At the PET-MAD-S 1.6 (machine-learned potential) level, CoWP [#62] shows a cell volume V (12 atoms) of 144.4 Å³.
According to DFT-PBE, KCrSe2 [#160] has a cell volume V (hexagonal axes) of 290.8 Å³ and a number of formula units Z of 3.
At the DFT-r2SCAN level, AgSbTeO6 [Pna21] shows a cell volume V of 450.4 Å³, a number of atoms in the cell of 36 and a volume per atom of 12.51 Å³.
According to vdW-DF3-opt1, NiAs-type VS [#194] has a cell volume V (Z = 2) of 51.94 Å³ and a volume per atom of 12.99 Å³.
According to DFT (LDA), CuIn2GeO6 [#187] has a cell volume V of 113.8 Å³ and a number of formula units Z of 1.
At the DFT-r2SCAN level, LiLa2FeO6 [#12] shows a cell volume V (40 atoms) of 448.0 Å³.
According to r²SCAN+U, V2O4·H2O [#42] has a cell volume V (36 atoms) of 430.6 Å³.
At the r²SCAN+rVV10 level, Ca2GeS4 [#62] shows a cell volume V of 700.8 Å³, a number of formula units Z of 4 and a volume per atom of 25.03 Å³.
According to DFT-PBE, CaCdPb [#189] has a cell volume V (Z = 3) of 258.5 Å³.
At the DFT-PBEsol level, Na2O [P42/mnm] shows a cell volume V of 99.67 Å³, a number of formula units Z of 2 and a volume per atom of 16.61 Å³.
At the PET-MAD-S 1.6 (machine-learned potential) level, K2SCl6 [#225] shows a cell volume V of 918.7 Å³ and a number of atoms in the cell of 36.
At the DFT-PBE level, Mg2BeCd2Te5 [#160] shows a cell volume V (hexagonal axes, Z = 3) of 983.1 Å³.
At the DFT-PBEsol level, Hf6TeS [I222] shows a cell volume V (32 atoms) of 637.8 Å³.
According to DFT-r2SCAN, Ca3N2 [C2/m] has a cell volume V of 513.6 Å³ and a number of atoms in the cell of 30.
According to CHGNet 0.3.0 (machine-learned potential), D019 Co3Pt [P63/mmc] has a cell volume V of 97.55 Å³ and a number of atoms in the cell of 8.
At the DFT-r2SCAN level, CeHfN2 [#166] shows a cell volume V (hexagonal axes) of 161.6 Å³ and a number of formula units Z of 3.